DFT results

ErFeRu in Imma / DFT-r2SCAN / unit cell volume 201.6 Å³ / number of atoms in the cell 12 / volume per atom 16.80 Å³
CuFeO3 in P-1 / r²SCAN+U+rVV10 / unit cell volume 103.8 Å³ / number of atoms in the cell 10
PbMgZn2Te4 in P3m1 / PET-MAD-S 1.6 (machine-learned potential) / unit cell volume 270.0 Å³ / number of atoms in the cell 8
NbFeAs in F-43m / DFT-r2SCAN / unit cell volume 181.5 Å³ / number of atoms in the cell 12
ZnCdSeTe in Pmm2 / PET-OMat-S (machine-learned potential) / unit cell volume 356.1 Å³ / number of formula units Z 3
Rh6IrB3 in P63mc / DFT-r2SCAN / unit cell volume 232.6 Å³ / number of formula units Z 2
Bi16Te23 in C2/m / r²SCAN+rVV10 / unit cell volume 3402 Å³ / number of atoms in the cell 78 / volume per atom 43.62 Å³
ScInAl2O6 in P-3m1 / DFT-PBEsol / unit cell volume 106.1 Å³ / number of formula units Z 1
Cs3Rb5Se4 in Pm / PET-OMAD-S (machine-learned potential) / unit cell volume 478.2 Å³ / number of formula units Z 1 / volume per atom 39.85 Å³
CaTiO3 in R-3 / MACE-MPA-0+D3(BJ) (machine-learned potential) / unit cell volume (hexagonal axes) 364.0 Å³ / number of formula units Z 6
MnFePtNi in Pmm2 / DFT-PBE / unit cell volume 52.78 Å³ / number of formula units Z 1
RuCo2Ni2Si10 in R3m / DFT-PBEsol / unit cell volume (hexagonal axes) 589.0 Å³ / number of atoms in the cell 45 / volume per atom 13.09 Å³